Crystal, Symmetry, Method, Result
Zr2Zn3Al3, Pmmm, DFT (r2SCAN), volume of the unit cell (8 atoms) 133.0 Å³; volume per atom 16.62 Å³
Sc2S, "P63mc, no. 186", DFT (r2SCAN), volume of the unit cell 124.7 Å³; number of formula units Z 2
Zr12MnNiTe4, P-62m, PET-OMat-S (machine-learned potential), volume of the unit cell (Z = 1) 385.0 Å³
Pb4SbBiO, "I4mm, no. 107", mBEEF, volume of the unit cell 403.3 Å³; number of atoms in the cell 14
C7H4BrNO, "P21, no. 4", PET-MAD-S 1.6+D3(BJ) (machine-learned potential), volume of the unit cell (28 atoms) 325.4 Å³
BaC2, "C2/c, no. 15", hybrid DFT (HSE06), volume of the unit cell (12 atoms) 279.5 Å³
HgZn3Pb2Te6, "C2/m, no. 12", DFT (r2SCAN), volume of the unit cell (24 atoms) 668.1 Å³; volume per atom 27.84 Å³
AuRuTi2, "P4/mmm, no. 123", r2SCAN+SOC, volume of the unit cell (Z = 1) 62.69 Å³